Sr8Bi5As [I-4]
functional: r²SCAN+rVV10
nearest-neighbour bond length d(Sr–As): 3.20 angstrom
nearest-neighbour bond length d(Sr–Bi): 3.34 angstrom

Ga₃Ir₂NiZr₃ [P6̄2m]
functional: DFT-r2SCAN
nearest-neighbour bond length d(Ni–Ga): 2.50 angstrom
nearest-neighbour bond length d(Ir–Ga): 2.72 angstrom
nearest-neighbour bond length d(Zr–Ir): 2.77 angstrom

Rb2TbErSe4 [P2/m]
functional: r²SCAN+rVV10
nearest-neighbour bond length d(Er–Se): 2.85 angstrom
nearest-neighbour bond length d(Tb–Se): 2.88 angstrom
nearest-neighbour bond length d(Rb–Se): 3.39 angstrom

SnCa₃H₂ [Cmcm]
functional: DFT-r2SCAN
nearest-neighbour bond length d(Ca–H): 2.23 angstrom
nearest-neighbour bond length d(Ca–Sn): 3.31 angstrom

InZnAsSe [R3m]
functional: r²SCAN+rVV10
nearest-neighbour bond length d(Zn–As): 2.42 angstrom
nearest-neighbour bond length d(Zn–Se): 2.53 angstrom
nearest-neighbour bond length d(In–As): 2.57 angstrom

Au₃Ba₅ [P6₃/mcm]
functional: DFT-r2SCAN
nearest-neighbour bond length d(Ba–Au): 3.34 angstrom

NbTaSnO₆ [P3̄1c]
functional: DFT-r2SCAN
nearest-neighbour bond length d(Nb–O): 1.99 angstrom
nearest-neighbour bond length d(Ta–O): 1.99 angstrom
nearest-neighbour bond length d(Sn–O): 2.50 angstrom

CsUVBr6 [P312]
functional: r²SCAN+U+rVV10
nearest-neighbour bond length d(V–Br): 2.67 angstrom
nearest-neighbour bond length d(U–Br): 2.91 angstrom
nearest-neighbour bond length d(Cs–Br): 3.56 angstrom